DFT results

When the KTaO3 (110) (Pm-3m)/CaS (100) (Fm-3m) heterointerface, coincidence cell 2 is calculated with r2SCAN+rVV10 with HSE06 band edges, the Ev(KTaO3) - Ev(CaS) is -2.24 eV and the Ec(KTaO3) - Ec(CaS) is -2.21 eV.
When Cmc21 Bi2SiO5(100) on F-43m GaAs(110) is calculated with r2SCAN+rVV10 with HSE06 band edges, the Ev(Bi2SiO5) - Ev(GaAs) is -2.40 eV.
We ran r2SCAN+rVV10 with HSE06 band edges on the AgLaOS (001) (P4/nmm)/BaMoO4 (001) (I41/a) heterointerface and found that its Ev(AgLaOS) - Ev(BaMoO4) is 3.69 eV and its Ec(AgLaOS) - Ec(BaMoO4) is 0.56 eV.
We ran r2SCAN+rVV10 on the CdSnAs2 (100) (I-42d)/ZnSnAs2 (100) (I-42d) heterointerface, coincidence cell 3 (remark: not checked against measurements) and found that its Ev(CdSnAs2) - Ev(ZnSnAs2) is -0.11 eV and its Ec(CdSnAs2) - Ec(ZnSnAs2) is -0.38 eV.
We ran r2SCAN+rVV10 with HSE06 band edges on the MgSe (100) (Fm-3m)/GaN (110) (F-43m) heterointerface and found that its Ev(MgSe) - Ev(GaN) is 1.20 eV and its Ec(MgSe) - Ec(GaN) is 0.736 eV.
When the ZnSe (110) (F-43m)/BaSnO3 (110) (Pm-3m) heterointerface, coincidence cell 4 is calculated with r2SCAN+rVV10 with HSE06 band edges, the Ev(ZnSe) - Ev(BaSnO3) is 1.28 eV and the Ec(ZnSe) - Ec(BaSnO3) is 1.03 eV.
We ran r2SCAN+rVV10 on F-43m ZnTe(110) on F-43m InAs(110), fit 2 (remark: this method missed its lab check) and found that its Ev(ZnTe) - Ev(InAs) is -0.07 eV and its Ec(ZnTe) - Ec(InAs) is 1.48 eV.
We ran r2SCAN+rVV10 with HSE06 band edges on the Ba3SiO5 (112) (I4/mcm)/InS (100) (Pnnm) heterointerface and found that its Ev(Ba3SiO5) - Ev(InS) is 1.32 eV and its Ec(Ba3SiO5) - Ec(InS) is 4.37 eV.
We ran r2SCAN+rVV10 with HSE06 band edges on the CaI2 (0001) (P-3m1)/CuBSe2 (103) (I-42d) heterointerface and found that its Ev(CaI2) - Ev(CuBSe2) is -1.64 eV and its Ec(CaI2) - Ec(CuBSe2) is 0.291 eV.
When F-43m ZnSe(110) on Cmce KO(110) is calculated with r2SCAN+rVV10 with HSE06 band edges, the Ev(ZnSe) - Ev(KO) is -0.53 eV and the Ec(ZnSe) - Ec(KO) is -2.43 eV.
When the MgI2 (0001) (P-3m1)/Bi2O3 (010) (P21/c) heterointerface, coincidence cell 2 is calculated with r2SCAN+rVV10 with HSE06 band edges, the Ev(MgI2) - Ev(Bi2O3) is -0.971 eV and the Ec(MgI2) - Ec(Bi2O3) is 0.107 eV.
We ran r2SCAN+rVV10 with HSE06 band edges on the CaS (100) (Fm-3m)/La2Si2O7 (001) (P21/c) heterointerface and found that its Ev(CaS) - Ev(La2Si2O7) is 2.04 eV and its Ec(CaS) - Ec(La2Si2O7) is -1.52 eV.
We ran r2SCAN+rVV10 with HSE06 band edges on the BeS (110) (F-43m)/AlAsO4 (01-12) (P3121) heterointerface and found that its Ev(BeS) - Ev(AlAsO4) is 2.41 eV and its Ec(BeS) - Ec(AlAsO4) is 0.261 eV.
When the Bi2Se3 (0001) (R-3m)/PrOBr (001) (P4/nmm) heterointerface is calculated with r2SCAN+rVV10 with HSE06 band edges (remark: 4f levels left out), the Ev(Bi2Se3) - Ev(PrOBr) is 1.96 eV and the Ec(Bi2Se3) - Ec(PrOBr) is -3.19 eV.
When Pbam Bi2Al4O9(010) on P-3m1 SrMg2Sb2(10-11) is calculated with r2SCAN+rVV10 with HSE06 band edges, the Ev(Bi2Al4O9) - Ev(SrMg2Sb2) is -3.49 eV and the Ec(Bi2Al4O9) - Ec(SrMg2Sb2) is -0.92 eV.
We ran r2SCAN+rVV10 with HSE06 band edges on I4/mmm SnF4(001) on Pnma PrScO3(101) (remark: 4f levels left out) and found that its Ev(SnF4) - Ev(PrScO3) is -3.56 eV and its Ec(SnF4) - Ec(PrScO3) is -4.08 eV.
We ran r2SCAN+rVV10 with HSE06 band edges on the PbSe (110) (Fm-3m)/As2Se3 (010) (P21/c) heterointerface and found that its Ev(PbSe) - Ev(As2Se3) is 1.14 eV.
We ran r2SCAN+rVV10 with HSE06 band edges on the BaTiO3 (100) (P4mm)/Zn3P2 (001) (P42/nmc) heterointerface and found that its Ev(BaTiO3) - Ev(Zn3P2) is -2.91 eV and its Ec(BaTiO3) - Ec(Zn3P2) is -0.794 eV.
We ran r2SCAN+rVV10 with HSE06 band edges on the La2O3 (0001) (P-3m1)/KLaTe2 (10-14) (R-3m) heterointerface and found that its Ev(La2O3) - Ev(KLaTe2) is -2.03 eV and its Ec(La2O3) - Ec(KLaTe2) is 1.29 eV.
When the ZnS (110) (F-43m)/Mg2Ge (110) (Fm-3m) heterointerface is calculated with r2SCAN+rVV10 with HSE06 band edges, the Ev(ZnS) - Ev(Mg2Ge) is -2.15 eV and the Ec(ZnS) - Ec(Mg2Ge) is 0.835 eV.
When P63/mmc WS2(0001) on F-43m GaP(110) is calculated with r2SCAN+rVV10 with HSE06 band edges, the Ev(WS2) - Ev(GaP) is 0.41 eV and the Ec(WS2) - Ec(GaP) is -0.30 eV.
We ran r2SCAN+rVV10 with HSE06 band edges on the PbZrO3 (100) (Pbam)/RuSi (110) (P213) heterointerface and found that its Ev(PbZrO3) - Ev(RuSi) is -1.10 eV and its Ec(PbZrO3) - Ec(RuSi) is 1.74 eV.
We ran r2SCAN+rVV10 with HSE06 band edges on the BaO (100) (Fm-3m)/NaCl (100) (Fm-3m) heterointerface and found that its Ev(BaO) - Ev(NaCl) is 2.09 eV and its Ec(BaO) - Ec(NaCl) is -1.37 eV.
We ran r2SCAN+rVV10 with HSE06 band edges on the Ag3PO4 (110) (P-43n)/BAs (110) (F-43m) heterointerface and found that its Ev(Ag3PO4) - Ev(BAs) is -1.48 eV and its Ec(Ag3PO4) - Ec(BAs) is -1.47 eV.
When the SiC2N4 (100) (Pn-3m)/AgCd2GaS4 (100) (Pmn21) heterointerface is calculated with r2SCAN+rVV10 with HSE06 band edges, the Ev(SiC2N4) - Ev(AgCd2GaS4) is -1.01 eV and the Ec(SiC2N4) - Ec(AgCd2GaS4) is 2.33 eV.
When the CuRhO2 (10-14) (R-3m)/In5Cl9 (10-11) (R-3c) heterointerface is calculated with r2SCAN+rVV10 with HSE06 band edges, the Ev(CuRhO2) - Ev(In5Cl9) is 1.65 eV and the Ec(CuRhO2) - Ec(In5Cl9) is 0.260 eV.
We ran r2SCAN+rVV10 with HSE06 band edges on the ScAl3N4 (010) (Cm) [wurtzite (11-20)]/LaYO3 (110) (Pnma) heterointerface and found that its Ev(ScAl3N4) - Ev(LaYO3) is 0.71 eV and its Ec(ScAl3N4) - Ec(LaYO3) is -0.61 eV.
We ran r2SCAN+rVV10 with HSE06 band edges on the MgAs4 (100) (P41212)/MoO3 (100) (Pnma) heterointerface and found that its Ev(MgAs4) - Ev(MoO3) is 2.20 eV and its Ec(MgAs4) - Ec(MoO3) is 0.40 eV.
When F-43m BP(110) on I41/amd TiO2(101) is calculated with r2SCAN+rVV10 with HSE06 band edges, the Ev(BP) - Ev(TiO2) is 2.73 eV and the Ec(BP) - Ec(TiO2) is 1.08 eV.
We ran r2SCAN+rVV10 with HSE06 band edges on the Ba2ZrS4 (001) (I4/mmm)/RbBr (100) (Fm-3m) heterointerface and found that its Ev(Ba2ZrS4) - Ev(RbBr) is 2.19 eV and its Ec(Ba2ZrS4) - Ec(RbBr) is -1.81 eV.
We ran r2SCAN+rVV10 with HSE06 band edges on the CaB2O4 (101) (Pbcn)/SrSe (100) (Fm-3m) heterointerface and found that its Ev(CaB2O4) - Ev(SrSe) is -3.47 eV and its Ec(CaB2O4) - Ec(SrSe) is 0.81 eV.
When the SrS (100) (Fm-3m)/MgO (100) (Fm-3m) heterointerface is calculated with r2SCAN+rVV10 with HSE06 band edges, the Ev(SrS) - Ev(MgO) is 0.892 eV and the Ec(SrS) - Ec(MgO) is -2.38 eV.